We ran r2SCAN on AlZn₃Sr₂ in Cm, No. 8 and found that its resistivity times mean free path along worst axis is 29.6 ×10⁻¹⁶ Ω m². We ran r2SCAN on InAg₂Mg in Fm-3m, No. 225 and found that its phonon energy below which half of the resistivity at 77 K lies is 6.5 meV.